Calculated properties

Crystal & Symmetry & Functional & Remark & Result \\
\hline
Au2MgZnAs2 & P-4m2 & GAM & doubtful: it relaxed to a cell whose proportions differ from the given one's by over 8% & lowest zone-center optical phonon frequency (negative if imaginary) -62.49 cm⁻¹ \\
Ba4In6Bi7 & Im-3m & r2SCAN+rVV10 & - & N(EF) 0.28 per eV per atom \\